BaV3NS4 [P21/c] was studied in r²SCAN, where its maximum atomic magnetic moment μ_max equals 1.63 Bohr magnetons and its magnetization equals 0.00 T. Ti4NiCd4 [I4/mmm] was studied in r²SCAN (remark: the magnetic order is undecided), where its maximum atomic magnetic moment μ_max equals 0.65 Bohr magnetons, its magnetization equals 0.00 T, its absolute DOS spin polarization at E_F equals 0.00 % and its energy change from FM to the most stable non-FM ordering equals -3 meV per magnetic atom. PbF [R-3m] was studied in r2SCAN+rVV10, where its maximum atomic magnetic moment μ_max equals 0.06 Bohr magnetons, its magnetization equals 0.08 T and its absolute DOS spin polarization at E_F equals 7 %. Within r²SCAN, KMn2Zn2P3 [R-3m] is found to have a maximum atomic magnetic moment μ_max of 3.90 Bohr magnetons, a magnetization of 0.00 T and an energy change from FM to the most stable non-FM ordering of -224.6 meV per magnetic atom. Mn22AgB6 [Fm-3m] was studied in r²SCAN, where its maximum atomic magnetic moment μ_max equals 3.60 Bohr magnetons, its magnetization equals 0.22 T, its absolute DOS spin polarization at E_F equals 20 % and its energy change from FM to the most stable non-FM ordering equals -233.3 meV per magnetic atom. Ru3Rh3H4 [R-3m] was studied in r²SCAN (remark: the magnetic order is undecided), where its maximum atomic magnetic moment μ_max equals 0.42 Bohr magnetons, its magnetization equals 0.00 T, its absolute DOS spin polarization at E_F equals 0.00 % and its energy change from FM to the most stable non-FM ordering equals -3 meV per magnetic atom. Within r²SCAN, Mn24Pd5 [C2] is found to have a maximum atomic magnetic moment μ_max of 3.67 Bohr magnetons, a magnetization of 0.00 T and an absolute DOS spin polarization at E_F of 0.00 %. Within PBEsol, Fe3Ni3C [Pbcm] is found to have a maximum atomic magnetic moment μ_max of 2.53 Bohr magnetons, a magnetization of 0.00 T, an absolute DOS spin polarization at E_F of 0.00 % and an energy change from FM to the most stable non-FM ordering of -6 meV per magnetic atom.